Simulation summary

## monoclinic Pd₄Au₃ [No. 12]
r²SCAN results
formation energy: 0.00 eV atom⁻¹

## layered double perovskite La₂CuSnO₆
r²SCAN+U results
formation energy: -2.70 eV atom⁻¹

## YCd4 [I4/m]
r²SCAN+rVV10 results
formation energy: -0.20 eV atom⁻¹

## trigonal Zn₃Zr₂TiN₆ [No. 157]
GGA-PBEsol results
formation energy: -0.98 eV atom⁻¹

## monoclinic PbCrTeO₆ [No. 5]
r²SCAN results
formation energy: -1.53 eV atom⁻¹

## K2TiHF7 [P21/m]
r²SCAN+U+rVV10 results
formation energy: -3.19 eV atom⁻¹

## Cd4LaZn [Pmma]
PET-OMAD-S (machine-learned potential) results
formation energy: -0.20 eV atom⁻¹

## trigonal Sr₂CoZnO₂Se₂ [No. 156]
r²SCAN results
remark: not the ground state
formation energy: -1.88 eV atom⁻¹